Simulation summary

## BaHfO6PbTi (R3m)
r2SCAN meta-GGA results
E_f: -3.10 eV per atom

## Al4Co5Ga (P4/mmm)
r2SCAN meta-GGA results
Vzz at the Ga nucleus: 0.94 ×10²¹ V/m²
electric field gradient asymmetry η at the gallium nucleus: 0.71
modulus of the gallium nuclear quadrupole coupling e²Qq/h: 3.88 MHz
maximum gallium nuclear quadrupole resonance (NQR) frequency: 2.10 MHz

## CaNi2Ga2B (P4/mmm)
r2SCAN meta-GGA results
ρλ product along the least favorable axis: 31.2 ×10⁻¹⁶ Ω m²

## HfO8Si2Ti (I-4m2), evaluated at temperature T = 600 K
r2SCAN meta-GGA results
median mean free path of heat-carrying phonons: 13 nm
median speed of heat-carrying phonons: 3.5 km s⁻¹
median relaxation time of heat-carrying phonons: 3.2 ps

## Ga3Ge2La3Ni (P-62m)
r2SCAN meta-GGA results
λ at the reflectance dip: 520 nm
reflectance at the local minimum of the reflection spectrum: 50 %

## amorphous Hf0.87Ti0.13O2
r2SCAN with HSE06's shift results
remark: a learned potential made the glass
theoretical Tauc band gap: 4.258 eV
refractive index at 633 nm: 2.143

## Ba3AuO (C2/m)
r2SCAN+rVV10 results
ε″ (interband, 0.5 eV): 29
ε″ (interband, 0.75 eV): 24
ε″ (interband, 1 eV): 18
ε″ (interband, 1.25 eV): 12
ε″ (interband, 1.5 eV): 10
ε″ (interband, 2 eV): 7.6

## WC-type TeZr
r2SCAN meta-GGA results
Vzz at the Zr nucleus: 1.20 ×10²¹ V/m²
electric field gradient asymmetry η at the zirconium nucleus: 0.00
modulus of the zirconium nuclear quadrupole coupling e²Qq/h: 5.12 MHz
maximum zirconium nuclear quadrupole resonance (NQR) frequency: 1.53 MHz
Vzz at the Te nucleus: 3.02 ×10²¹ V/m²
electric field gradient asymmetry η at the tellurium nucleus: 0.00

## RbKTl2Te2 (P-3m1)
r2SCAN+rVV10 results
E_hull: 23 meV/atom
atomization energy per atom: 2.67 eV per atom
crystallographic density Dx: 6.09 g/cm^3
ΔEf with SOC: -0.736 eV per atom

## OSc2Zn (R3m), constrained to the MgSc2O lattice
SevenNet-l3i5 (machine-learned potential) results
remark: without LO-TO splitting
ω_max(Γ): 479 1/cm

## AuK3S2 (R-3c)
r2SCAN+D3(BJ)-ATM results
remark: doubtful
hole effective mass mh* harmonically averaged over directions: 3.157 m_0

## Pb2Si (P3m1)
WC results
density of states N(E) averaged over approximately EF ± 0.2 eV: 0.206 states/eV per atom